Computed values

HfMoPt8 in P-1; PBEsol; unit cell volume (Z = 1): 153.4 Å³
Li4Mg2Os2O9 in C2/m; r2SCAN; unit cell volume (34 atoms): 326.7 Å³
K2Al2Se3S in P1; PBEsol; volume of the unit cell: 228.3 Å³; number of atoms in the cell: 8; volume per atom: 28.54 Å³
Fe4AlGaO8 in F-43m; PET-OMat-S (machine-learned potential); unit-cell volume: 592.0 Å³; number of formula units Z: 4
K3BrCl2F6 in C2/m; r2SCAN; volume of the conventional unit cell: 520.7 Å³; number of formula units Z: 2
LaGeS3 in P21/c; r2SCANh; cell volume V: 481.2 Å³; number of atoms in the cell: 20; volume per atom: 24.06 Å³
CaFe3Al9 in C2/m; r2SCAN; volume of the unit cell (26 atoms): 396.2 Å³; volume per atom: 15.24 Å³
K2(NO3)(N3) in Amm2; r2SCAN; cell volume V (18 atoms): 281.2 Å³
ScAlP2 in R-3m; PBE; cell volume (hexagonal axes): 210.7 Å³; number of atoms in the cell: 12
La2WMoC3 in Cm; PBEsol; volume of the conventional unit cell: 224.1 Å³; number of formula units Z: 2
ZnRh2Pt in I4/mmm; MACE-MPA-0 (machine-learned potential); volume of the unit cell (Z = 2): 114.7 Å³
NiRuCl6 in R3; r2SCAN+U+rVV10; unit cell volume (hexagonal axes, Z = 3): 534.0 Å³
beta-RuP4 in P-1; HSE06; unit-cell volume: 230.5 Å³; number of atoms in the cell: 15
α-NaVO3 in C2/c; MS2; unit-cell volume: 558.4 Å³; number of formula units Z: 8
Hf3C in Immm; vdW-DF3-opt2; conventional cell volume (8 atoms): 143.0 Å³
HfTiS2Se2 in P1; HSE06+D3(BJ); unit-cell volume: 123.8 Å³; number of formula units Z: 1
HfSi2O6 in C2/c; HSE06; volume of the conventional unit cell: 459.4 Å³; number of atoms in the cell: 36; volume per atom: 12.76 Å³
Mg2Pd5Cd in Pbam; r2SCAN; cell volume (Z = 2): 252.3 Å³; volume per atom: 15.77 Å³
MgCuSn in F-43m; PW91; cell volume (Z = 4): 242.9 Å³
Nb2CoIr3 in R-3m; SevenNet-0 (machine-learned potential); unit-cell volume (hexagonal axes): 271.9 Å³; number of formula units Z: 3
MgZnCd4O6 in Cm; SevenNet-0 (machine-learned potential); volume of the unit cell (Z = 2): 367.0 Å³; volume per atom: 15.29 Å³
GdFe10Si2 in Immm; PBE+U; cell volume (26 atoms): 330.7 Å³
In7GaSe4S4 in P3m1; r2SCAN+D3(BJ); conventional cell volume: 437.8 Å³; number of atoms in the cell: 16
Cs2Ag2HfTe4 in C222; r2SCAN+rVV10; conventional cell volume: 649.4 Å³; number of formula units Z: 2